Computed values

Calculations on MgTaO<sub>3</sub> (Pbcn, orthorhombic) with r2SCAN meta-GGA yield a magnetic moment of 0.00 μB/formula unit.
Calculations on Ba<sub>8</sub>AgTa<sub>7</sub>O<sub>16</sub>N<sub>8</sub> (P4mm, tetragonal) with r2SCAN meta-GGA (remark: the magnetic order is undecided) yield a magnetic moment of 0.00 μB/formula unit.
With r2SCAN meta-GGA, we obtain for CaCu<sub>2</sub>O<sub>2</sub> (I4<sub>1</sub>/amd, tetragonal) a magnetic moment of 0.00 μB/formula unit.
With r2SCAN meta-GGA, we obtain for Hg<sub>2</sub>Ta<sub>2</sub>O<sub>7</sub> (Fd-3m, cubic) a magnetic moment of 0.00 μB/formula unit.
With r2SCANh, we obtain for Rb<sub>3</sub>NaRu<sub>2</sub>O<sub>8</sub> (P-3m1, trigonal) a magnetic moment of 0.00 μB/formula unit.
With r2SCAN meta-GGA, we obtain for LuTiFeCo (F-43m, cubic) a magnetic moment of 0.00 μB/formula unit.
Calculations on VOsSi (Pnma, orthorhombic) with r2SCAN meta-GGA yield a magnetic moment of 0.00 μB/formula unit.
With r2SCAN+rVV10, we obtain for γ-SnF<sub>2</sub> (P4<sub>1</sub>2<sub>1</sub>2, tetragonal) a magnetic moment of 0.00 μB/formula unit.